[r²SCAN+rVV10] KMgCrTe3 (P21/m): conventional cell volume (12 atoms) = 366.5 Å³
[DFT-r2SCAN] CsRbLi2Hg2Te4 (Cmm2): unit cell volume = 723.3 Å³, number of formula units Z = 2, volume per atom = 36.16 Å³
[DFT (LDA)] PdAuSn4 (P4/mmm): unit cell volume (Z = 1) = 139.8 Å³
[DFT-r2SCAN] Hf4Zr4In3 (Immm): unit cell volume = 492.4 Å³, number of atoms in the cell = 22
[DFT-r2SCAN] TbRh2CuB2 (Cmmm): cell volume V = 152.9 Å³, number of formula units Z = 2
[DFT-r2SCAN] MgCd3Se4 (P-43m): volume of the conventional unit cell = 225.4 Å³, number of formula units Z = 1
[vdW-DF-cx] tetragonal zircon BiVO4 (I41/amd): unit cell volume = 352.7 Å³, number of atoms in the cell = 24
[DFT-HSE06] CaGaAlS4 (Cmcm): volume of the conventional unit cell = 640.8 Å³, number of atoms in the cell = 28